Simulation summary

We ran rSCAN on Ta3Ga in Pm-3n and found that its unit-cell volume is 137.5 Å³ and its number of atoms in the cell is 8.

We ran r2SCAN on tetragonal ordered MgSe$_{0.5}$S$_{0.5}$ in No. 122 and found that its unit-cell volume (16 atoms) is 390.6 Å³.

When orthorhombic Au$_{3}$AgNi$_{2}$Cr$_{2}$ in No. 69 is calculated with r2SCAN+rVV10, the unit-cell volume is 472.8 Å³, the number of atoms in the cell is 32 and the volume per atom is 14.77 Å³.

We ran r2SCAN on Mg4Rh2Bi5 in P2/m and found that its unit-cell volume is 265.4 Å³ and its number of atoms in the cell is 11.

When Sc2InAlN4 in P4/mmm is calculated with r2SCAN+SOC, the unit-cell volume is 89.09 Å³ and the number of atoms in the cell is 8.

When monoclinic Ta$_{3}$ZrC$_{4}$ in No. 12 is calculated with PET-OMat-S (machine-learned potential), the unit-cell volume is 371.6 Å³ and the number of formula units Z is 4.

When La2CS in R-3m is calculated with r2SCAN, the unit-cell volume (hexagonal axes) is 283.8 Å³, the number of formula units Z is 3 and the volume per atom is 23.65 Å³.

When MgCoNi2B in P4/mmm is calculated with HSE06, the unit-cell volume is 54.73 Å³ and the number of formula units Z is 1.

When trigonal ordered In$_{0.75}$Al$_{0.25}$As in No. 156 is calculated with HSE06, the unit-cell volume (8 atoms) is 216.3 Å³.

When monoclinic ZrHf$_{2}$Se$_{4}$S$_{2}$ in No. 8 is calculated with PET-MAD-S 1.6 (machine-learned potential), the unit-cell volume (18 atoms) is 446.1 Å³.

When rhombohedral Mn$_{4}$Pt$_{3}$ in No. 146 is calculated with PBEsol (remark: not the ground state; doubtful: the cells may be in different spin or electronic states, so their differences needn't come from the stated change), the unit-cell volume (hexagonal axes, 21 atoms) is 297.6 Å³ and the volume per atom is 14.17 Å³.

We ran HSE06 on trigonal AlGa$_{2}$PSb$_{2}$ in No. 156 and found that its unit-cell volume is 156.9 Å³ and its number of atoms in the cell is 6.

We ran r2SCAN on Tm2Si2O7 in C2/m and found that its unit-cell volume (Z = 2) is 276.3 Å³ and its volume per atom is 12.56 Å³.

We ran N12 on monoclinic Sr$_{4}$Zn$_{2}$SbAsBi$_{2}$ in No. 8 and found that its unit-cell volume is 629.9 Å³, its number of formula units Z is 2 and its volume per atom is 31.50 Å³.

We ran PBEsol on triclinic Al$_{2}$In$_{2}$CaSrTe$_{5}$Se$_{3}$ in No. 1 and found that its unit-cell volume is 430.4 Å³ and its number of formula units Z is 1.

We ran r2SCAN+D4 on zinc-blende boron phosphide and found that its unit-cell volume (8 atoms) is 92.10 Å³ and its volume per atom is 11.51 Å³.

When calcite-type cobalt carbonate is calculated with r2SCAN+U, the unit-cell volume (hexagonal axes) is 281.1 Å³ and the number of formula units Z is 6.

When tetragonal Bi$_{2}$LaO$_{4}$I in No. 123 is calculated with r2SCANh, the unit-cell volume (Z = 1) is 156.1 Å³.

When monoclinic GdCd$_{4}$O$_{10}$B$_{3}$ in No. 8 is calculated with r2SCAN, the unit-cell volume is 433.1 Å³ and the number of atoms in the cell is 36.

We ran rev-vdW-DF2 on hexagonal BiMoF in No. 187 and found that its unit-cell volume (Z = 2) is 117.0 Å³.

We ran r2SCAN on monoclinic Al$_{2}$Na$_{2}$P$_{2}$S in No. 12 and found that its unit-cell volume (14 atoms) is 297.7 Å³ and its volume per atom is 21.27 Å³.

When tetragonal dizirconium silicide in No. 140 is calculated with PBE, the unit-cell volume (Z = 4) is 233.2 Å³.

We ran PBEsol on Sc3Se in Cmcm and found that its unit-cell volume (Z = 4) is 328.0 Å³.

We ran r2SCAN+rVV10 on tetragonal Pb$_{2}$OSe in No. 129 and found that its unit-cell volume is 203.0 Å³ and its number of atoms in the cell is 8.

When monoclinic Mn$_{2}$FeS$_{4}$ in No. 12 is calculated with HSE06 (remark: doubtful: the cell isn't fully relaxed), the unit-cell volume (Z = 2) is 236.7 Å³.

When tetragonal thallium gallium telluride in No. 140 is calculated with HSEsol, the unit-cell volume is 477.6 Å³ and the number of atoms in the cell is 16.

We ran PBEsol on trigonal AlGaNSb in No. 156 and found that its unit-cell volume (Z = 2) is 139.1 Å³ and its volume per atom is 17.39 Å³.

When tetragonal U$_{2}$FeN$_{2}$ in No. 139 is calculated with r2SCAN, the unit-cell volume (Z = 2) is 145.1 Å³ and the volume per atom is 14.51 Å³.

We ran PBE on monoclinic GdCs$_{9}$Te$_{6}$ in No. 8 and found that its unit-cell volume (32 atoms) is 2015 Å³ and its volume per atom is 62.97 Å³.

We ran PBEsol on B2 RuV and found that its unit-cell volume is 26.18 Å³ and its number of formula units Z is 1.

When Ca2Pd3Ag in R-3m is calculated with r2SCAN, the unit-cell volume (hexagonal axes, 18 atoms) is 349.9 Å³ and the volume per atom is 19.44 Å³.

We ran r2SCAN on trigonal Co$_{7}$Cu$_{5}$ in No. 156 and found that its unit-cell volume (Z = 1) is 132.9 Å³.